Computed values

Compound & Symmetry & System & Method & Result & experimental value \\
\hline
SrYAgS₃ & C2/m & - & r2SCAN+rVV10 & density 4.52 g/cm³; energy above competing phases 42 meV/atom; cohesive energy 4.97 eV/atom & - \\
LiBaMnO₃ & C2/m & - & r2SCAN+U & density 5.14 g/cm³ & - \\
FeRuRhGe & F4̄3m & - & r2SCAN & density 10.31 g/cm³; cohesive energy 5.39 eV/atom; states at Fermi level 0.494 per eV per atom & - \\
CaBN & Pnma & - & r2SCAN & density 2.51 g/cm³; energy above competing phases 313 meV/atom; cohesive energy 5.16 eV/atom; states at Fermi level 0.04 per eV per atom & - \\
Cs2KMnO4 & P21/m & - & r2SCAN & density 4.13 g/cm³; energy above competing phases -11 meV/atom; cohesive energy 4.00 eV/atom & - \\
tetragonal barium tungsten oxide & - & - & r2SCAN+rVV10 & density 6.45 g/cm³; energy above competing phases -67 meV/atom; cohesive energy 6.57 eV/atom & density = 6.4 g/cm³ (tetragonal) \\
SrGa2Ge2 & P-3m1 & - & r2SCAN & density 5.33 g/cm³; cohesive energy 3.44 eV/atom; states at Fermi level 0.141 per eV per atom & - \\
NaHgBi & P6₃/mmc & - & r2SCAN & density 7.56 g/cm³; cohesive energy 1.48 eV/atom; states at Fermi level 0.06 per eV per atom & - \\
InSnCl3 & R-3 & - & r2SCAN+rVV10 & density 3.72 g/cm³; energy above competing phases 54 meV/atom; cohesive energy 3.09 eV/atom & - \\
CaB6 & Pm-3m & - & PBE & density 2.44 g/cm³; energy above competing phases -127 meV/atom; cohesive energy 6.04 eV/atom; states at Fermi level 0.02 per eV per atom & density = 2.45 g/cm³ \\
PbAu2Br4 & P-1 & - & r2SCAN+rVV10 & density 6.89 g/cm³; energy above competing phases 39 meV/atom; cohesive energy 2.86 eV/atom & - \\
ZrFe₄Si₂ & P4₂/mnm & nonmagnetic calculation & r2SCAN & density 7.17 g/cm³; cohesive energy 4.98 eV/atom; states at Fermi level 1.244 per eV per atom & ZrFe4Si2 (P42/mnm): density = 6.63 g/cm³ \\